First-principles data

1. Mn-Pt-Zn compound MnPtZn$_{2}$ (Fm-3m): r²SCAN ρ 11.24 g/cm^3, formation energy with respect to competing phases 37 meV atom⁻¹, E$_{coh}$ per atom 3.42 eV per atom, D(E$_{F}$) 0.30 per eV per atom
2. Nb-Au compound NbAu$_{4}$ (I4/m): GGA-PBEsol V/N 17.0 Å^3/atom
3. C16H8S3 (Pmn21): r2SCAN+rVV10 V/N 11.0 Å^3/atom
4. Sn$_{3}$GeTe$_{4}$ (P4/mmm): r2SCAN+rVV10 electric field gradient V$_{zz}$ at Ge -1.88 ×10²¹ V/m², asymmetry parameter of the electric field gradient at Ge 0.00, abs(C$_{Q}$) for Ge 8.90 MHz, highest Ge NQR frequency 1.48 MHz
5. Gd$_{3}$Si$_{5}$ on a Si (111) substrate, with interfacial Ca: r2SCAN with HSE06 band edges (remark: this method failed its lab check; 4f levels left out) n-type Schottky barrier 0.41 eV, p-type Schottky barrier 0.71 eV
6. V$_{2}$O$_{5}$ (vanadium pentoxide) (Cmcm), F atom occupying an O lattice site, 8f site, fractional coordinates 0, 0.04, 0.12: HSE transition level ε(1+/0) measured from the VBM 2.48 eV, transition level ε(1+/0) measured down from the CBM 1.22 eV
7. Co2SiO4 (Pnma): r2SCAN+U and HSE06 frequency of the most intense IR-active phonon 866 1/cm, maximum IR mode intensity 742 km/mol, sum of IR intensities 4183 km/mol, highest polar longitudinal optical phonon frequency 1034 1/cm
8. Ca-Sc-Sn compound CaScSn (P4/nmm): r²SCAN orbital-resolved DOS at E$_{F}$ for Ca 3d (eV⁻¹ per Ca atom) 0.086, orbital-resolved DOS at E$_{F}$ for Sc 3d (eV⁻¹ per Sc atom) 0.31, orbital-resolved DOS at E$_{F}$ for Sn 5s (eV⁻¹ per Sn atom) 0.00, orbital-resolved DOS at E$_{F}$ for Sn 5p (eV⁻¹ per Sn atom) 0.044
9. In4PAs2Sb (Pmm2): r²SCAN lowest optical phonon frequency at Γ (imaginary shown as negative) 43.54 1/cm, average lattice thermal conductivity of the isotopically pure crystal at 300 K 13.97 W/m·K
10. barium zirconium tantalum oxide (Ba$_{2}$ZrTaO$_{6}$) (P4/mmm): r2SCAN+D3(BJ) formation energy from the elements -3.41 eV per atom
11. MoO$_{3}$ (molybdenum trioxide) (P6$_{3}$): r²SCAN (remark: signs depend on the cell's orientation) electronic part of the linear electro-optic coefficient r$_{33}$ -5.54 pm/V, electronic part of the linear electro-optic coefficient r$_{51}$ -3.27 pm/V, electronic part of the linear electro-optic coefficient r$_{13}$ -2.99 pm/V, electronic part of the linear electro-optic coefficient r$_{41}$ 0.00 pm/V
12. AuSn on a Ga$_{2}$AsP (110) substrate: r²SCAN interface energy 0.70 J/m^2
13. RbPbNbS4 (P21/m): r2SCAN+rVV10 calculated smallest direct gap 2.56 eV, calculated electronic band gap E$_{g}$ with SOC included 2.24 eV
14. Ge3Si (P21/m), +2% biaxial strain in the (001) plane, other dimensions held: r²SCAN lowest optical phonon frequency at Γ (imaginary shown as negative) 68.83 1/cm
15. Ti-Nb-Rh compound Ti$_{3}$Nb$_{2}$Rh (Cmmm): r²SCAN ρλ figure of merit along the worst transport axis 11.1 ×10⁻¹⁶ Ω m²
16. sodium calcium zinc arsenide (Na$_{2}$CaZnAs$_{2}$) (Pmc2$_{1}$): r²SCAN distance to the convex hull 0.0 meV atom⁻¹, E$_{coh}$ per atom 2.74 eV per atom, ρ 3.81 g/cm^3
17. copper chromium titanium selenide (CuCr$_{4}$TiSe$_{8}$) (F-43m): r²SCAN electric field gradient V$_{zz}$ at Cu 0.00 ×10²¹ V/m², electric field gradient V$_{zz}$ at Cr -0.72 ×10²¹ V/m², asymmetry parameter of the electric field gradient at Cr 0.00, abs(C$_{Q}$) for Cr 2.62 MHz, highest Cr NQR frequency 1.31 MHz, electric field gradient V$_{zz}$ at Ti 0.00 ×10²¹ V/m²
18. chalcopyrite BeGeP$_{2}$: r²SCAN Be c-axis RMS displacement at 298 K 0.087 Å, rms vibrational amplitude of beryllium in a direction perpendicular to c at 298 K 0.086 Å, Ge c-axis RMS displacement at 298 K 0.073 Å, rms vibrational amplitude of germanium in a direction perpendicular to c at 298 K 0.073 Å, P c-axis RMS displacement at 298 K 0.074 Å, rms vibrational amplitude of phosphorus in a direction perpendicular to c at 298 K 0.074 Å
19. defect stannite zinc indium selenide: r2SCAN+rVV10 and r2SCAN stiffness coefficient c$_{11}$ 54.5 GPa, stiffness coefficient c$_{12}$ 32.6 GPa, stiffness coefficient c$_{13}$ 31.0 GPa, stiffness coefficient c$_{33}$ 54.6 GPa, stiffness coefficient c$_{44}$ 28.8 GPa, stiffness coefficient c$_{66}$ 31.4 GPa
20. Fe-Co-Zn compound FeCo$_{2}$Zn (Fm-3m): r²SCAN ρ 8.71 g/cm^3, formation energy with respect to competing phases 88 meV atom⁻¹, E$_{coh}$ per atom 3.95 eV per atom, D(E$_{F}$) 0.90 per eV per atom
21. wurtzite-stannite MgCu$_{2}$SiS$_{4}$: r²SCAN formation energy from the elements -0.85 eV per atom
22. Ba2Cu2HfS5 (C2/m): r²SCAN averaged Ba self-IFC 74 N/m, averaged Cu self-IFC 67 N/m, averaged Hf self-IFC 130 N/m, averaged S self-IFC 115 N/m
23. LiY (C2/m): r²SCAN formation energy from the elements 0.02 eV per atom
24. TaBa$_{3}$As$_{3}$O (Pnma): r²SCAN ρ 5.38 g/cm^3, formation energy with respect to competing phases -97 meV atom⁻¹, E$_{coh}$ per atom 4.90 eV per atom